First-principles data

r²SCAN+rVV10 gives Al–Y–Hf–O glass (16.6 at.% Al, 14.6 at.% Y, 7.3 at.% Hf and 61.5 at.% O) (remark: a learned potential made the glass) a mean Born charge of Al of 2.81 e, a mean Born charge of Hf of 4.58 e, a mean Born charge of O of -2.18 e and a mean Born charge of Y of 3.70 e.
r²SCAN gives IrCu3 in R-3m an atomic volume of 12.4 Å³/atom.
HSE06 predicts that Cd3Nd in Fm-3m (remark: not the ground state; doubtful: the run may have ended in a false, metastable or unconverged electronic or spin state) has an average DOS within approximately ±0.4 eV of the Fermi level of 1.143 states/eV per atom, a spin polarisation in the vicinity of the Fermi level of 64.88 % and a largest atomic spin magnetic moment of 3.696 Bohr magnetons.
r²SCAN gives Ti4CuN2 in Cmcm an elastic modulus c11 of 378 GPa, an elastic modulus c12 of 141 GPa, an elastic modulus c13 of 113 GPa, an elastic modulus c22 of 341 GPa, an elastic modulus c23 of 128 GPa and an elastic modulus c33 of 361 GPa.